First-principles data

r2SCAN run on ScMg₈Pt₆ (R3̄, no. 148) finished: imaginary part of the interband dielectric function at 0.5 eV = 91, imaginary part of the interband dielectric function at 0.75 eV = 50, imaginary part of the interband dielectric function at 1 eV = 26, imaginary part of the interband dielectric function at 1.25 eV = 22, imaginary part of the interband dielectric function at 1.5 eV = 18, imaginary part of the interband dielectric function at 2 eV = 12
r2SCAN run on Sc7As2Te2 (Imm2) finished: imaginary part of the interband dielectric function at 0.5 eV = 64, imaginary part of the interband dielectric function at 0.75 eV = 40, imaginary part of the interband dielectric function at 1 eV = 23, imaginary part of the interband dielectric function at 1.25 eV = 14, imaginary part of the interband dielectric function at 1.5 eV = 12, imaginary part of the interband dielectric function at 2 eV = 10